With DFT-PBEsol, we obtain for Ru2PtAgAl6 (Amm2, orthorhombic) a cell volume of 284.0 Å³, a number of atoms in the cell of 20 and a volume per atom of 14.20 Å³. With DFT-PBEsol, we obtain for NaAgBr2 (R-3m) a cell volume (hexagonal axes) of 292.8 Å³, a number of atoms in the cell of 12 and a volume per atom of 24.40 Å³. Calculations on La3Ir3Ga8 (Immm, orthorhombic) with DFT-r2SCAN yield a cell volume (Z = 2) of 542.1 Å³. Calculations on Cs2Mg2W3O12 (P213) with DFT-r2SCAN yield a cell volume (76 atoms) of 1300 Å³ and a volume per atom of 17.10 Å³.